Ta(CN2)N (space group P-6m2) by r2SCAN+rVV10 -> total spin moment per formula unit 0.00 μB
O5 Sr3 V1 (space group I4/mcm, No. 140) by r²SCAN -> total spin moment per formula unit 0.00 μB
S6 Se2 V1 W3 (space group P3m1, No. 156) by rVV10 (remark: another spin order may be lower) -> total spin moment per formula unit 0.85 μB
Ag2 F6 Pd1 (space group P-3m1, No. 164) by r2SCAN+rVV10 -> total spin moment per formula unit 0.00 μB
MnPt2Ni2 (space group C2/m) by LDA (remark: not the ground state) -> total spin moment per formula unit 4.69 μB
CsCl-type NpAs (space group Pm-3m, No. 221) by MS-PBEl -> total spin moment per formula unit 3.96 μB
In4ON3 (space group I-42m) by r2SCAN+rVV10 -> total spin moment per formula unit 0.00 μB
As1 Na1 Rh1 Sc1 (space group F-43m, No. 216) by r2SCAN+rVV10 -> total spin moment per formula unit 0.00 μB
Ag2 La6 Ru1 (space group P21/c, No. 14) by r²SCAN -> total spin moment per formula unit 0.73 μB
lacroixite (NaAl(PO4)F) by r²SCAN -> total spin moment per formula unit 0.00 μB
Bi3 O28 Sb1 Y12 (space group C2/m, No. 12) by r2SCANh -> total spin moment per formula unit 0.00 μB
In2 Se5 Si1 (space group P-1, No. 2) by r2SCAN+rVV10 -> total spin moment per formula unit 0.00 μB
B1 Cs1 F6 Rb2 (space group Cm, No. 8) by r²SCAN -> total spin moment per formula unit 0.00 μB
Zr2Fe3Si (space group P63/mmc) by r²SCAN -> total spin moment per formula unit 4.43 μB
Co3 Fe1 (space group Pm-3m, No. 221) by r²SCAN -> total spin moment per formula unit 8.14 μB
SO4 (space group C2/c) by MVS (remark: another spin order may be lower) -> total spin moment per formula unit 2.0 μB